First-principles data

We ran HSE06 on rhombohedral BaThP2 (barium thorium phosphide) (R-3m, no. 166) and found that its calculated E_g^dir is 0.99 eV, its density ρ is 6.03 g/cm^3 and its energy relative to competing phases is -41 meV atom⁻¹.

We ran HSE06 on monoclinic Y2Te3 (yttrium telluride) (C2/m, no. 12) and found that its calculated E_g^dir is 1.90 eV, its density ρ is 5.32 g/cm^3 and its energy relative to competing phases is -105 meV atom⁻¹.